Calculated properties

[DFT (r2SCAN)] Na2NdHoO4 (space group I-4m2): density of states effective mass for electrons = 0.41 m_0, effective density of states in the conduction band at 300 K = 6.5e+18 cm⁻³, ΔE to next CB = 0.20 eV, hole mass = 1.0 m_0, DOS effective mass m*_DOS (holes) = 5.1 m_0, effective valence band density of states (300 K) = 2.9e+20 cm⁻³
[r²SCAN+U] HgZnNi2F8 (space group Cmmm): density of states effective mass for electrons = 0.54 m_0, effective density of states in the conduction band at 300 K = 9.9e+18 cm⁻³, CB1–CB2 separation within the CBM spin channel = 1.39 eV, hole mass = 4.5 m_0, DOS effective mass m*_DOS (holes) = 5.8 m_0, effective valence band density of states (300 K) = 3.5e+20 cm⁻³
[r²SCAN+rVV10] BaBiAuTe3 (space group P21/m): density of states effective mass for electrons = 0.58 m_0, effective density of states in the conduction band at 300 K = 1.1e+19 cm⁻³, ΔE to next CB = 0.26 eV, hole mass = 0.80 m_0, DOS effective mass m*_DOS (holes) = 2.6 m_0, effective valence band density of states (300 K) = 1e+20 cm⁻³
[r²SCAN+U+rVV10] Mn4(C2O4)(PO4)2·2H2O (space group P21/c): density of states effective mass for electrons = 21 m_0, effective density of states in the conduction band at 300 K = 2.5e+21 cm⁻³, CB1–CB2 separation within the CBM spin channel = 0.00 eV, hole mass = 3.0 m_0, DOS effective mass m*_DOS (holes) = 9.1 m_0, effective valence band density of states (300 K) = 6.9e+20 cm⁻³
[DFT (r2SCAN)] Ca2SnS3 (space group Immm): density of states effective mass for electrons = 0.92 m_0, effective density of states in the conduction band at 300 K = 2.2e+19 cm⁻³, ΔE to next CB = 0.44 eV, hole mass = 0.34 m_0, DOS effective mass m*_DOS (holes) = 1.4 m_0, effective valence band density of states (300 K) = 4e+19 cm⁻³
[r²SCAN+rVV10] Cs2Sr2NpS6 (space group C2/m): density of states effective mass for electrons = 4.3 m_0, effective density of states in the conduction band at 300 K = 2.2e+20 cm⁻³, CB1–CB2 separation within the CBM spin channel = 0.03 eV, hole mass = 2.5 m_0, DOS effective mass m*_DOS (holes) = 2.6 m_0, effective valence band density of states (300 K) = 1.1e+20 cm⁻³
[DFT (r2SCAN)] Ba4Ti3O10 (space group Fmm2): density of states effective mass for electrons = 3.0 m_0, effective density of states in the conduction band at 300 K = 1.3e+20 cm⁻³, ΔE to next CB = 0.00 eV, hole mass = 4.7 m_0, DOS effective mass m*_DOS (holes) = 11 m_0, effective valence band density of states (300 K) = 8.9e+20 cm⁻³
[DFT (r2SCAN)] Sr6Cu(CN2)2N3 (space group P21/c): density of states effective mass for electrons = 1.2 m_0, effective density of states in the conduction band at 300 K = 3.4e+19 cm⁻³, ΔE to next CB = 0.00 eV, hole mass = 9.8 m_0, DOS effective mass m*_DOS (holes) = 13 m_0, effective valence band density of states (300 K) = 1.2e+21 cm⁻³